First-principles data

When the Au(111)/1L-Bi2Se3 contact is calculated with r2SCAN+rVV10, the W_ad (unrelaxed) is 0.611 J m-2, the monolayer–substrate separation is 2.75 Å, the WF of the contact is 5.38 eV and the change in vacuum level upon adsorption of the 2D material is -0.565 eV. When Fm-3m ScSb(100) on a P21/c ZrO2(111) substrate is calculated with r2SCAN+rVV10, the shortest film–substrate distance is 2.03 Å and the potential step due to the interface dipole is 0.77 eV. When K3Y(BO3)2 (Pnnm) (at 300 K) is calculated with r2SCAN meta-GGA, the LTC along the b-axis is 1.2 W/m-K. We ran r2SCAN meta-GGA on CaAu4Al (Cmcm) and found that its EFG tensor eigenvalue V_zz for Ca is -1.21 ×10²¹ V/m², its calcium electric field gradient (EFG) asymmetry parameter is 0.74, its unsigned quadrupole coupling constant (QCC) of Ca is 1.19 MHz, its frequency of the uppermost Ca NQR line is 0.240 MHz, its EFG tensor eigenvalue V_zz for Al is 1.84 ×10²¹ V/m² and its aluminum electric field gradient (EFG) asymmetry parameter is 0.94. We ran r2SCAN meta-GGA on orthorhombic MnFe5Co6 intermetallic (#71) and found that its Fermi-level density of states is 0.18 per eV per atom. When orthorhombic BaNiF4 (barium nickel fluoride) (#36) is calculated with r2SCAN+U, the pressure derivative of the highest mode frequency is 12.3 cm-1/GPa, the Grüneisen parameter of the highest-frequency mode is 1.43, the min. Grüneisen γ (modes ≥ 50 cm-1) is 0.11 and the elastic bulk modulus is 59 GPa. We ran r2SCAN meta-GGA on rhombohedral niobium vanadium carbide (NbV2C2) (#166) and found that its Drude plasma frequency in the a direction is 4.7 eV and its c-axis plasma frequency is 4.9 eV. We ran r2SCAN meta-GGA on orthorhombic Ga1 In2 Ir2 Ni1 Ti3 (#38) and found that its Fermi-level DOS projected onto Ga 4p orbitals (per eV per Ga atom) is 0.11. When V2Ru5Si (Pbam) is calculated with r2SCAN meta-GGA, the EFG tensor eigenvalue V_zz for V is -1.99 ×10²¹ V/m², the vanadium electric field gradient (EFG) asymmetry parameter is 0.88, the unsigned quadrupole coupling constant (QCC) of V is 2.50 MHz, the frequency of the uppermost V NQR line is 0.491 MHz, the EFG tensor eigenvalue V_zz for Si is 2.32 ×10²¹ V/m² and the silicon electric field gradient (EFG) asymmetry parameter is 0.14. When orthorhombic palladium indium phosphide (Pd8In2P) (#71) is calculated with r2SCAN meta-GGA, the real part of the relative permittivity at 633 nm is -8.1 and the imaginary dielectric function ε_2(633 nm) is 18. When K2IrH6 (Fm-3m) is calculated with r2SCAN meta-GGA, the μ_0M is 0.085 T. We ran an optimally tuned hybrid (PBE-based) on wurtz-kesterite copper zinc silicon sulfide and found that its tuned percentage of short-range HF exchange is 25.8 % and its Wannier spread Ω of the orbital used for tuning is 3.83 Å². When BaCaBi4O8 (R3m) is calculated with r2SCAN meta-GGA, the electron effective mass m_n* (density of states) is 0.72 m_e, the conduction band effective density of states N_c at 300 K is 1.5e+19 cm⁻³, the energy offset of the second conduction band from the first is 0.90 eV, the m_h* is 2.1 m_e, the hole density-of-states effective mass is 5.4 m_e and the N_V (300 K) is 3.1e+20 cm⁻³. We ran r2SCAN+rVV10 on trigonal cesium calcium neptunium bromide (CsCaNpBr6) (#163) and found that its total magnetic moment per atom is 0.44 μB/atom. When trigonal strontium calcium copper antimonide (SrCaCu2Sb2) (#164) is calculated with r2SCAN meta-GGA, the interband threshold energy E_ib is 1.42 eV, the solar absorptance of an opaque sample is 56 %, the daylight transmittance of a 10 nm film is 16 %, the width of the photon-energy range with hyperbolic dispersion is 0.00 eV and the mean imaginary part of the interband dielectric function from 800 to 2500 nm is 0.32. We ran r2SCAN+U on FeV2O4 (I41/a) and found that its pressure coefficient of the band gap dE_g/dP is -14.8 meV/GPa, its computed volumetric deformation potential of the energy gap is 2.71 eV, its computed dE_g^dir/d ln V is 2.56 eV, its logarithmic derivative of the magnetic moment with respect to volume is 0.19 and its bulk modulus (K) is 183 GPa. When tetragonal Rh5Zn4Ga intermetallic (#123) is calculated with r2SCAN meta-GGA, the Fermi-level density of states is 0.38 per eV per atom. When monoclinic As1 Ba2 Sb1 Zn1 (#11) is calculated with r2SCAN meta-GGA, the volume per atom is 35.3 Å³ per atom. We ran PBE+D3 on Heusler Rh2MnGe and found that its formation enthalpy is -0.47 eV/atom. We ran r2SCAN meta-GGA on (Sc,La)O_x-inserted amorphous SiO2/HfO2 (inserted cations: 75% Sc, 25% La) (remark: a learned potential made the glass) and found that its ΔV_T is -0.344 V, its additional thickness is 2.32 Å and its energy relative to the crystalline oxide, normalised per cation is -0.054 eV. We ran r2SCAN meta-GGA on tetragonal Sr2Mg4Sn3Bi intermetallic (#115) and found that its L* (CIELAB colour) is 76, its CIELAB a* is -3, its CIE 1976 b* coordinate is -8 and its CIELAB chroma C* is 8. We ran r2SCAN meta-GGA on SrZn3Al2 (Cmcm) and found that its nearest-neighbour Zn–Zn distance is 2.50 Å, its Zn–Al nearest-neighbor distance is 2.56 Å and its Sr–Zn nearest-neighbor distance is 3.29 Å. We ran r2SCAN+U on Rb4Cu3HgF12 (Im-3m) and found that its energy separation between the spin-up and spin-down valence band maxima is 0.19 eV and its CBM offset between the two spin channels is 0.32 eV. When BiZnIn2O6 (R3) is calculated with r2SCAN meta-GGA, the E_hull is 97 meV/atom, the energy of cohesion is 4.05 eV/atom, the mass density is 7.76 g/cm^3 and the ΔE_f with SOC is -1.439 eV/atom. We ran r2SCAN meta-GGA on hexagonal O9 Rb2 Si3 Th1 (#176) and found that its electron effective mass in the ab plane is 0.50 m_e and its effective mass of electrons along the crystallographic c axis is 0.45 m_e. We ran r2SCAN+rVV10 on hexagonal terbium antimonide (Tb5Sb3) (#193) and found that its bulk elastic modulus is 74 GPa. We ran r2SCAN meta-GGA on rhombohedral Rh3Cu2 intermetallic (#166) and found that its rms electron velocity at the Fermi level is 4.25 10⁵ m/s, its intraband plasma frequency for a-axis polarisation is 6.94 eV, its ω_p (E ∥ b) is 6.94 eV and its c-axis plasma frequency is 5.20 eV. When Fe7Zn (Fm-3m) is calculated with r2SCAN meta-GGA, the volume per atom is 12.2 Å³ per atom. When triclinic C16H14FeN6S4 (#2) is calculated with r2SCAN+rVV10, the energy separation between the spin-up and spin-down valence band maxima is 1.04 eV and the CBM offset between the two spin channels is 0.08 eV. When monoclinic H1 K5 O5 Si1 (#12) is calculated with r2SCAN meta-GGA, the E_hull is 0.0 meV/atom, the energy of cohesion is 4.15 eV/atom and the mass density is 2.55 g/cm^3. We ran PET-MAD-S 1.6 (machine-learned potential) on tetragonal scandium antimonide (Sc2Sb) (#129) and found that its formation enthalpy is -0.89 eV/atom. When a neutral Pd_Rh center (next to 2 Pd and 10 Rh) in tetragonal Rh8Pd intermetallic (#139) (supercell size: 27 atoms) is calculated with r2SCAN meta-GGA, the mean density of states in a window of roughly ±0.4 eV centred on E_F is 1.468 states/eV per atom.